First-principles data

Calculations on FeGa2Se4 (space group #111) with r2SCAN meta-GGA yield a calculated density of 5.00 g cm⁻³, an energy relative to competing phases of 3 meV atom⁻¹ and an E_coh of 3.54 eV atom⁻¹. Calculations on Rb2AgInBr6 (space group Fm-3m) with r2SCAN+rVV10, averaged at 300 K yield an average effective mass of holes of 0.62 m_e.